[HSE06] Mg2 Ni1 O4 in Cmmm: E_f = -1.98 eV/atom
[HSE06] tetraiodosilane in Pa3̄: E_f = -0.46 eV/atom; vs observed: formation enthalpy -189.5 kJ/mol, or -0.3928 eV/atom (298 K)
[r²SCAN+rVV10] Bi2 S6 Ta3 in P6₃/mcm: E_f = -1.03 eV/atom
[r²SCAN] Zr5Ru6Sb in Immm: E_f = -0.64 eV/atom
[r²SCAN] Ga1 Pd3 in I4/mcm: E_f = -0.49 eV/atom
[MACE-MPA-0 (machine-learned potential)] BeZnSe2 in Pna21: E_f = -0.75 eV/atom
[r²SCAN] B4 Mg1 Sc1 in P6/mmm: E_f = -0.54 eV/atom
[optB88-vdW] Cu3 Ni2 Ru1 in P3m1 (remark: doubtful: it includes the strain energy of another functional's geometry): E_f = 0.15 eV/atom
[r²SCAN] Ca3 Sr8 in C2/m: E_f = 0.02 eV/atom
[r²SCAN] Nb21 S8 in I4/m: E_f = -0.67 eV/atom
[r²SCAN] Y2Ni4Al5 in Fmmm: E_f = -0.58 eV/atom
[r²SCAN+SOC] B4 Nb1 V4 in I4/m: E_f = -0.40 eV/atom
[r²SCAN] In2Si2O7 in C2/m: E_f = -2.51 eV/atom
[r²SCAN+rVV10] C7H8N2O2 in Cc (remark: doubtful: it includes the strain energy of another functional's geometry): E_f = -0.17 eV/atom
[vdW-DF3-opt1] Hf1 Zr2 in P6̄m2: E_f = 0.03 eV/atom
[vdW-DF2] C₁₆H₂₂Br₆F₂N₂Sn in P1̄: E_f = -0.39 eV/atom
[PET-OMat-S (machine-learned potential)] Ag1 Sc1 Zn6 in Cmmm, Cmmm atomic arrangement: E_f = -0.13 eV/atom
[vdW-DF-C09] B2 Pt3 in R3̄c: E_f = -0.23 eV/atom
[r²SCAN] Na2CaCdAs2 in Pmc21: E_f = -0.83 eV/atom
[r²SCAN+rVV10] Ce1 Cs3 Dy3 Se8 in R3̄m: E_f = -2.00 eV/atom
[r²SCAN+U] CuSO4 in P-42c: E_f = -1.22 eV/atom; vs observed: CuSO4 (chalcocyanite, Pnma): formation enthalpy -184.36 kcal/mol, or -1.3324 eV/atom
[r²SCANh] Ag40 S32 Sb7 Sc1 in Cm: E_f = -0.25 eV/atom
[r²SCAN] In2 Ir1 Sm1 in Cmcm: E_f = -0.68 eV/atom
[LDA] Cr8 Mn3 Si5 in Pm3̄m (remark: doubtful: it includes the strain energy of another functional's geometry): E_f = -0.11 eV/atom
[r²SCAN] Al2 O7 Sr2 Ti1 in P4̄2₁m: E_f = -3.33 eV/atom
[r²SCAN] Ca1 La3 Si8 in P4̄m2: E_f = -0.63 eV/atom
[r²SCAN] Au2 Pd3 Ta1 in Cmmm: E_f = -0.30 eV/atom
[BLYP] RbBi2 in Fd-3m: E_f = -0.27 eV/atom
[r²SCAN] Ge3 Mg2 O8 in C2/m: E_f = -2.19 eV/atom
[r²SCANh] Ga16 La8 O35 Se1 in C2/m: E_f = -2.56 eV/atom
[WC] Ga5 Rh1 Sc1 in P4/mmm: E_f = -0.59 eV/atom
[r²SCAN] In1 Y6 Zn2 in Immm: E_f = -0.33 eV/atom